OFR2 run on Pb4BeSSe4 (space group R3m, No. 160) finished: cell volume V (hexagonal axes, Z = 3) = 928.5 Å³
PET-OMAD-S (machine-learned potential) run on Al3Rh2 (space group Fddd, No. 70) finished: cell volume V = 554.9 Å³, number of atoms in the cell = 40
r2SCAN meta-GGA run on SnHfThO6 (space group Pna2_1, No. 33) finished: unit-cell volume = 475.6 Å³, number of formula units Z = 4
rev-vdW-DF2 run on MnBiO2S (space group Fmm2, No. 42) finished: conventional cell volume (Z = 4) = 288.6 Å³